Calculated properties

r²SCAN predicts that Pt5Pu (space group F-43m, No. 216) has a volume of 17.5 Å³ per atom. r²SCAN predicts that InZn3Ag4La2 (space group P-4m2, No. 115) has a unscreened plasma energy of free electrons of 4.78 eV, a least unscreened plasma energy over polarisations of 4.15 eV, a lowest plasmon of 10.84 eV, a plasmonic quality −ε1/ε2 at 633 nm of 0.75, a sunlight absorbed by an opaque piece of 31 % and a daylight through a 10 nm film of 38 %. r²SCAN predicts that niobium (Nb) (space group Fddd, No. 70) has a formation energy of 0.14 eV per atom. optB88-vdW gives uranium diarsenide (UAs2) (space group P4/nmm, No. 129) (remark: in its own antiferromagnetic order) a magnetic moment of 0.00 μB per atom.